| Crystal | Symmetry | System | Method | Optical absorption edge taken at α = 1 μm⁻¹ [eV] |
|---|---|---|---|---|
| Sr3V5O12 | Ia-3d, cubic | gap: own, wavelength: 700, thickness: 500 | r²SCAN+U with independent particles and r²SCAN+U's gap, where absorption reaches 1 per μm | 0.45 |